Calculated properties

Crystal & Symmetry & Functional & Remark & Result \\
\hline
InSb$_{4}$Te$_{7}$ & P-3m1 & r2SCAN & - & unit cell volume (Z = 1) 400.6 Å³ \\
CdZnSeS & R3m & r2SCAN & - & unit cell volume (hexagonal axes, 12 atoms) 287.2 Å³; volume per atom 23.93 Å³ \\
Fe$_{6}$SiP$_{2}$ & P-62m & r2SCAN & - & unit cell volume (Z = 1) 102.5 Å³ \\
Be6B2O9 & P21 & r2SCAN & - & unit cell volume 469.9 Å³; number of atoms in the cell 68 \\
pyroxmangite (MnSiO$_{3}$) & P-1 & r2SCAN+U & - & unit cell volume 812.0 Å³; number of atoms in the cell 70 \\
rutile HfO$_{2}$ & P4$_{2}$/mnm & PET-OMAD-S (machine-learned potential) & - & unit cell volume (Z = 2) 74.25 Å³ \\
PtHg$_{4}$ & Im-3m & r2SCAN & - & unit cell volume (10 atoms) 248.1 Å³ \\
PtSi & P6$_{3}$/mmc & revTPSS & - & unit cell volume 62.47 Å³; number of formula units Z 2; volume per atom 15.62 Å³ \\
chalcopyrite ZnSnAs2 & I-42d & r2SCAN+rVV10 & - & unit cell volume (Z = 4) 399.4 Å³ \\
EuGdPd$_{2}$P$_{2}$ & P6$_{3}$/mmc & r2SCAN & - & unit cell volume 239.5 Å³; number of formula units Z 2; volume per atom 19.96 Å³ \\
cubic Laves phase HoIr$_{2}$ & - & r2SCAN+D4 & - & unit cell volume (24 atoms) 419.8 Å³ \\
TiCrPd$_{4}$ & C2/m & MACE-MPA-0 (machine-learned potential) & not the ground state & unit cell volume (12 atoms) 182.6 Å³ \\
Y$_{3}$Mg & Pm-3m & r2SCAN & - & unit cell volume (Z = 1) 123.9 Å³; volume per atom 30.98 Å³ \\
OsBeSi & I4mm & r2SCAN+rVV10 & - & unit cell volume (6 atoms) 67.44 Å³ \\
FeGeO$_{3}$ & Cmcm & CHGNet 0.3.0 (machine-learned potential) & - & unit cell volume 197.2 Å³; number of atoms in the cell 20 \\
Be$_{5}$Fe & F-43m & PBEsol & - & unit cell volume 194.1 Å³; number of formula units Z 4 \\
BiSnSe & R3m & r2SCAN+rVV10 & - & unit cell volume (hexagonal axes) 560.0 Å³; number of atoms in the cell 18 \\
SnSiGe$_{5}$C & Pm & PET-MAD-S 1.6 (machine-learned potential) & - & unit cell volume (Z = 1) 165.2 Å³ \\
Co$_{4}$SnSb$_{12}$ & Im-3 & r2SCAN+rVV10 & - & unit cell volume (34 atoms) 755.5 Å³; volume per atom 22.22 Å³ \\
SbNbO$_{4}$ & Pnna & MACE-MPA-0+D3(BJ) (machine-learned potential) & - & unit cell volume (24 atoms) 339.0 Å³ \\
Ti$_{3}$MnFe$_{4}$Co$_{4}$AlSi$_{3}$ & P4/mmm & r2SCAN & - & unit cell volume 182.2 Å³; number of formula units Z 1; volume per atom 11.39 Å³ \\
Zr$_{2}$(CN$_{2}$)N$_{2}$ & P-3m1 & r2SCAN & - & unit cell volume (7 atoms) 87.92 Å³ \\
Ba$_{4}$CdO$_{5}$ & I4/mmm & SevenNet-0+D3(BJ) (machine-learned potential) & - & unit cell volume (20 atoms) 399.7 Å³; volume per atom 19.98 Å³ \\
La$_{2}$Rh$_{3}$Zn & P6$_{3}$/mmc & r2SCAN & - & unit cell volume 227.4 Å³; number of formula units Z 2 \\
Nb$_{2}$S$_{5}$ & C2 & PBE & - & unit cell volume (Z = 2) 376.9 Å³; volume per atom 26.92 Å³ \\
KLa$_{2}$TaS$_{4}$O$_{2}$ & P-1 & PBEsol & - & unit cell volume (10 atoms) 222.8 Å³; volume per atom 22.28 Å³ \\
hexagonal La$_{2}$O$_{3}$ & P-3m1 & LAK & - & unit cell volume (5 atoms) 84.95 Å³ \\
CaCe2Os3Si3 & P4/nmm & r2SCAN & - & unit cell volume (Z = 2) 367.6 Å³; volume per atom 20.42 Å³ \\
Zn$_{2}$PdF$_{8}$ & C2/m & r2SCAN & - & unit cell volume (Z = 2) 260.5 Å³ \\
Ba$_{3}$Au$_{4}$Cu$_{2}$ & C2/m & PBEsol & - & unit cell volume (18 atoms) 468.0 Å³ \\
SnMoS$_{4}$ & Cm & optB88-vdW & - & unit cell volume (Z = 2) 248.4 Å³ \\
SnGeS$_{2}$ & R-3m & mBEEF & - & unit cell volume (hexagonal axes) 528.5 Å³; number of formula units Z 6 \\